{"compound": "tetragonal Pd2AgZn", "space_group": "#123", "method": "r2SCAN meta-GGA", "remark": "metallic, and in good metals electrons carry most of the heat", "electronic thermal conductivity by Wiedemann Franz at 300 K [W/(m K)]": 260, "bulk over shear modulus": 3.09, "longitudinal sound speed [km/s]": 4.41, "transverse sound speed [km/s]": 2.10, "mean sound speed [km/s]": 2.36, "Debye temperature [K]": 285, "minimum lattice thermal conductivity [W/(m K)]": 0.79}
{"compound": "Sr2MgZn", "space_group": "P4/mmm", "method": "r2SCAN meta-GGA", "remark": "metallic, and in good metals electrons carry most of the heat", "electronic thermal conductivity by Wiedemann Franz at 300 K [W/(m K)]": 25, "bulk over shear modulus": 1.54, "longitudinal sound speed [km/s]": 3.57, "transverse sound speed [km/s]": 2.11, "mean sound speed [km/s]": 2.34, "Debye temperature [K]": 217, "minimum lattice thermal conductivity [W/(m K)]": 0.42}